Computed values

At the DFT-r2SCAN level, Ba3SmIr2O9 in P63/mmc shows a volume of the unit cell of 447.9 Å³, a number of atoms in the cell of 30 and a volume per atom of 14.93 Å³.
At the DFT-PBEsol level, Cu3Ni4 in I4/mmm, no. 139 shows a volume of the unit cell of 150.4 Å³, a number of atoms in the cell of 14 and a volume per atom of 10.74 Å³.
According to DFT-r2SCAN, V2ZnTe4 in C2/m, no. 12 has a conventional cell volume of 348.3 Å³ and a number of formula units Z of 2.
According to DFT-PBEsol, GaMn3N in Pm-3m, no. 221 has a cell volume (5 atoms) of 51.73 Å³.
At the GAM level, NbRh2 in Cmmm shows a unit cell volume of 183.3 Å³ and a number of formula units Z of 4.
According to DFT-r2SCAN, InYF6 in C2, no. 5 has a unit cell volume of 306.7 Å³ and a number of atoms in the cell of 16.
According to r²SCAN+rVV10, KBa2CrTe5 in Amm2 has a unit-cell volume (Z = 4) of 1191 Å³ and a volume per atom of 33.08 Å³.
According to DFT-r2SCAN, CdMgAs4 in F222, no. 22 has a unit-cell volume of 2980 Å³, a number of atoms in the cell of 120 and a volume per atom of 24.83 Å³.
At the DFT-r2SCAN level, CeLi2O3 in C2/m, no. 12 shows a unit cell volume (24 atoms) of 285.4 Å³.
At the r²SCAN+U+rVV10 level, MoBrCl3 in P-1 shows a unit cell volume (10 atoms) of 257.8 Å³.
At the DFT-PBEsol level, Ni2FeV in P4/mmm, no. 123 (remark: doubtful) shows a cell volume V (4 atoms) of 43.52 Å³.
According to GFN1-xTB (tight binding), B2NP in P-4m2 has a unit cell volume (8 atoms) of 70.11 Å³.
At the r²SCAN+rVV10 level, BaTeO3 in R3m, no. 160 shows a unit cell volume (hexagonal axes) of 255.0 Å³ and a number of atoms in the cell of 15.
According to DFT-HSE06, MgBe2S3 in Cc has a unit cell volume of 402.2 Å³, a number of atoms in the cell of 24 and a volume per atom of 16.76 Å³.
At the DFT-PBEsol level, SiGe in P63/mmc, no. 194 shows a cell volume of 70.30 Å³, a number of formula units Z of 2 and a volume per atom of 17.57 Å³.
At the SevenNet-0 (machine-learned potential) level, orthorhombic perovskite TiMgO3 in Pnma, no. 62 shows a conventional cell volume of 202.4 Å³, a number of atoms in the cell of 20 and a volume per atom of 10.12 Å³.
At the DFT-PBEsol level, CuSrSi in P63/mmc, no. 194 shows a cell volume of 131.8 Å³ and a number of atoms in the cell of 6.
According to r²SCAN+rVV10, MgIn in P4/mmm has a cell volume V (2 atoms) of 44.78 Å³.
At the DFT-r2SCAN level, Ta2ZrHfGe2 in I4mm, no. 107 shows a unit cell volume of 221.1 Å³ and a number of formula units Z of 2.
At the EAM (force field) level, MoW2Ta3 in P4/mmm, no. 123 shows a volume of the conventional unit cell of 100.5 Å³ and a number of atoms in the cell of 6.
At the DFT-HSE06 level, CaVSiO5 in P21/c shows a unit cell volume (Z = 4) of 362.2 Å³ and a volume per atom of 11.32 Å³.
According to DFT-r2SCAN, W3TiN4 in P-6m2, no. 187 has a cell volume of 79.82 Å³ and a number of atoms in the cell of 8.
At the DFT-r2SCAN level, ScMn3Bi4O12 in C2, no. 5 shows a unit-cell volume (Z = 2) of 508.0 Å³ and a volume per atom of 12.70 Å³.
At the DFT-r2SCAN level, AlCs2H3 in Cmcm, no. 63 shows a cell volume V of 638.4 Å³ and a number of atoms in the cell of 24.